Calculated properties

B3 ZnO / PET-OMAD-S+D3(BJ) (machine-learned potential) / energy difference ΔE with respect to the wurtzite phase: 5.42 meV atom⁻¹
β-SiC / GFN1-xTB (tight binding) / energy difference ΔE with respect to the wurtzite phase: -40.90 meV atom⁻¹